Calculated properties

At the DFT-r2SCAN level, PtAgSb [F$\bar{4}$3m] shows a mean Bader basin volume (Pt) of 21.7 Å³, a mean Bader basin volume (Ag) of 18.6 Å³ and a mean Bader basin volume (Sb) of 22.7 Å³.
At the DFT-r2SCAN level, La2SiO4(CO3) [P-1] shows a mean Bader basin volume (La) of 17.9 Å³, a mean Bader basin volume (Si) of 2.9 Å³, a mean Bader basin volume (C) of 2.8 Å³ and a mean Bader basin volume (O) of 14.3 Å³.
According to r²SCAN+U, K$_{2}$CuCr$_{2}$O$_{8}$·2H$_{2}$O [P$\bar{1}$] has a mean Bader basin volume (K) of 18.4 Å³, a mean Bader basin volume (Cu) of 9.4 Å³, a mean Bader basin volume (Cr) of 7.3 Å³, a mean Bader basin volume (O) of 16.3 Å³ and a mean Bader basin volume (H) of 1.7 Å³.
At the DFT-r2SCAN level, Mg$_{3}$Ni$_{2}$PtIn$_{3}$ [P$\bar{6}$2m] shows a mean Bader basin volume (Mg) of 5.8 Å³, a mean Bader basin volume (Ni) of 19.2 Å³, a mean Bader basin volume (Pt) of 30.1 Å³ and a mean Bader basin volume (In) of 23.1 Å³.